DFT results

Q: What does MACE-MPA-0 (machine-learned potential) give for orthorhombic IrPdSi2 (iridium palladium silicide) (Pmc2_1)?
A: The volume of the unit cell is 117.6 Å³, the number of atoms in the cell is 8 and the volume per atom is 14.70 Å³.

Q: What does PBE give for orthorhombic LiAuS (lithium gold sulfide) (Fddd)?
A: The volume of the unit cell (48 atoms) is 934.5 Å³.

Task: estimate the r2SCAN result for triclinic CGeSi6Sn4 (P1).
Answer: volume of the unit cell (12 atoms) 269.7 Å³

Task: estimate the rev-vdW-DF2 result for PNO2Br6 (C2/m).
Answer: volume of the unit cell (20 atoms) 491.8 Å³